DFT results

r²SCAN+rVV10 run on BaCaS₂ in R3̄m, calculated at 300 K finished: frequency below which heat is carried in 100 nm grains (50%) = 74 cm-1, frequency below which heat is carried in 100 nm grains (90%) = 181 cm-1
r²SCAN with HSE06 band edges run on Y₂Mo₃O₁₂ in P4̄2₁m, Co on the Mo site, 4e site (0.21, 0.71, 0.64) finished: zero phonon line (electron capture at charge 0) = 2.86 eV, relaxation energy (electron capture at charge 0) = 1.14 eV, mean phonon energy (electron capture at charge 0) = 70 meV, lower bound on the Huang Rhys factor (electron capture at charge 0) = 16.3, classical barrier to nonradiative capture (electron capture at charge 0) = 0.64 eV, emission peak if radiative (electron capture at charge 0) = 1.72 eV
N12 run on Zr6GaZn in P-6m2 finished: volume = 20.2 Å³ per atom
r²SCAN run on Ca2Cu2HfS5 in C2/m finished: density = 4.70 g/cm³, energy above competing phases = 18 meV/atom, cohesive energy = 4.89 eV/atom
HSE run on Na₂ZnSiS₄ in I4̄ finished: calculated band gap = 4.42 eV
r²SCAN run on Co3Pt5 in P4/mmm finished: colour CIELAB (L*) = 86, colour CIELAB (a*) = 0.00, colour CIELAB (b*) = 3, colour CIELAB (C*) = 3
r²SCAN run on Cu₂GaAlSe₄ in I4̄2m (remark: without LO-TO splitting) finished: highest zone-center phonon frequency = 365 cm⁻¹
HSE run on KNaCmTaO₅ in P4/nmm finished: calculated least direct gap = 4.31 eV, calculated band gap with spin-orbit coupling = 4.03 eV
MPB, on r²SCAN with the gap of HSE06 run on Cu2MgIn2S5 in Cm finished: least pitch of two waveguides at 1310 nm = 1304 nm
r²SCAN run on Fe5Pt in Cmmm finished: largest atomic moment = 2.98 μB, magnetisation = 2.27 T, size of the spin polarisation at Fermi level = 31 %, lead of parallel spins over the best other order = 191 meV per magnetic atom
r²SCAN+rVV10 shifted to the HSE06 gap run on C₁₀H₁₅NO₂ in P1̄ finished: refractive index at 589 nm (at 26° from b) = 1.57, refractive index at 589 nm (at 23° from c) = 1.75, refractive index at 589 nm (at 27° from a) = 1.91
r²SCAN with HSE06 band edges run on CaSb₁₀O₁₀S₆ in C2/c, Te on the Sb site, 8f (0.23, 0.41, 0.13) (remark: The perfect crystal gains by a distortion that a defect or a carrier set off in another calculation, so it is probably unstable at 0 K, and these numbers are for the undistorted form) finished: transition level above valence band (+1/-1) = 1.16 eV, transition level below conduction band (+1/-1) = 1.34 eV
HSE run on HgCd2Te2Se in Cmc21, In on Cd's site finished: transition level above valence band (+1/0) = 1.01 eV, transition level below conduction band (+1/0) = 0.00 eV
r²SCAN+rVV10 run on SrLa₅As₆ in C2/m finished: nearest neighbours (La–As) = 3.03 Å, nearest neighbours (Sr–As) = 3.16 Å
r²SCAN run on HfTiO₄ in I4₁/a finished: strongest infrared line = 588 cm-1, strongest infrared line's intensity = 3397 km/mol, total infrared intensity = 7926 km/mol, highest polar longitudinal frequency = 837 cm-1
r²SCAN run on MgPt12In3 in P4/mmm finished: bulk modulus = 216 GPa
r²SCAN run on Cu3Ag in Pmmn finished: shear modulus = 37.5 GPa, Young's modulus = 103 GPa, Poisson ratio = 0.38, density = 9.56 g/cm³, hydrostatic bulk modulus = 140 GPa, universal anisotropy index = 6.7
r²SCAN run on Pd0.75Rh0.25Si in Pnma, random alloy finished: formation energy = -0.61 eV per atom
r²SCAN run on LaCoRuGa₂ in I4̄m2 finished: site moments (La) = 0.11 μB, site moments (Co) = -0.75 μB, site moments (Ru) = 0.31 μB
r²SCAN run on Y₄Zr₃O₁₂ in P1 finished: mean Bader charge (Y) = 2.23 e, mean Bader charge (Zr) = 2.67 e, mean Bader charge (O) = -1.41 e
r²SCAN with HSE06 band edges run on cubic spinel AgIn₅S₈ in F4̄3m, vacant In site, Wyckoff 4c, x = 0.25, y = 0.25, z = 0.25, in the chemical potential limit that most favors the defect (remark: further charges may be stable) finished: formation energy with Fermi level at valence band top (charge +1) = 1.37 eV, formation energy with Fermi level at valence band top (charge 0) = 2.21 eV, formation energy with Fermi level at valence band top (charge -1) = 3.47 eV, formation energy with Fermi level at valence band top (charge -2) = 3.59 eV, formation energy with Fermi level at valence band top (charge -3) = 3.98 eV
r²SCAN run on Li4Ir2GaSi in P-4m2 finished: states at the Fermi level per eV per atom of its element (Ir 5d) = 0.45, states at the Fermi level per eV per atom of its element (Ga 4s) = 0.062, states at the Fermi level per eV per atom of its element (Ga 4p) = 0.40, states at the Fermi level per eV per atom of its element (Si 3p) = 0.38
r²SCAN+rVV10 run on Sr₂MnTeO₆ in I4/m (remark: not the ground state) finished: net magnetic moment = 0.50 μB per atom
r²SCAN run on HgZrF5 in P21/c finished: mean Bader charge (Hg) = 0.79 e, mean Bader charge (Zr) = 2.91 e, mean Bader charge (F) = -0.74 e